Computed values

| crystal | symmetry | theory | result |
|---|---|---|---|
| SrCu<sub>10</sub>O<sub>6</sub> (strontium copper oxide) | C2 | r2SCAN+U | unit cell volume 1426 Å³; number of formula units Z 6 |
| Al<sub>3</sub>AgAsPTe<sub>2</sub> | I2<sub>1</sub>2<sub>1</sub>2<sub>1</sub> | PET-OMat-S (machine-learned potential) | unit cell volume (32 atoms) 846.2 Å³ |
| ZrSe<sub>2</sub>S | P2<sub>1</sub>/m | r2SCAN+rVV10 | unit cell volume 182.0 Å³; number of atoms in the cell 8 |
| Ba-Ca-Sn compound BaCaSn | Pnma | hybrid DFT (HSE06) | unit cell volume 460.3 Å³; number of atoms in the cell 12; volume per atom 38.36 Å³ |
| Ta2Mo2CN | Imm2 | DFT (r2SCAN) | unit cell volume 152.8 Å³; number of atoms in the cell 12; volume per atom 12.74 Å³ |
| B2 CaCd | Pm-3m | DFT-PBEsol | unit cell volume (Z = 1) 53.58 Å³ |
| Zr2B | R3m | SevenNet-l3i5 (machine-learned potential) | unit cell volume (hexagonal axes, Z = 6) 306.9 Å³ |
| TlLaIn<sub>2</sub>Cl<sub>6</sub> (thallium lanthanum indium chloride) | R3 | hybrid DFT (HSE06) | unit cell volume (hexagonal axes) 1118 Å³; number of atoms in the cell 30 |